- CrCuAl2 (P4/mmm): r2SCAN CIELAB lightness L* 79, a* value 0.00, colour coordinate b* 1, C* value in CIELAB color space 1
- Cu4O(SeO3)3 (P-1, #2): HSE06 ion-clamped dielectric constant 3.41, refractive index 1.85, birefringence Δn 0.073, sub-bandgap reflectance 0.088, high-frequency polarizability α∞ 25.9 Å³ per formula unit
- two-layer SnS2: r2SCAN+rVV10 (remark: this method failed a lab check: work of separation) separation work 0.243 J m⁻²
- Y3Fe2B2N3(100) slab (I4/mmm, #139), 5.1 Å thick layer: LDA N(E) within ~0.2 eV of EF 0.565 states/eV per atom, spin polarization near the Fermi level -13.83 %, maximum site-projected spin moment 2.045 μB
- Ba2RhBiN (P4/mmm, #123): r2SCAN+rVV10 PDOS(EF) of barium 5d orbitals per eV per atom of Ba 0.15, PDOS(EF) of rhodium 4d orbitals per eV per atom of Rh 0.58, PDOS(EF) of bismuth 6s orbitals per eV per atom of Bi 0.016, PDOS(EF) of bismuth 6p orbitals per eV per atom of Bi 0.60, PDOS(EF) of nitrogen 2p orbitals per eV per atom of N 0.34
- Ba3Ga4O9 (P-1): r2SCAN+rVV10 elastic shear modulus 26 GPa, modulus of elasticity 71 GPa
- CaNi4SbP2 (P4/mmm, #123): r2SCAN dNN(Ni–P) 2.23 angstrom, dNN(Ni–Sb) 2.54 angstrom, dNN(Ca–Ni) 2.98 angstrom
- TbScSe2 (Fd-3m): r2SCAN elastic shear modulus 39 GPa, modulus of elasticity 101 GPa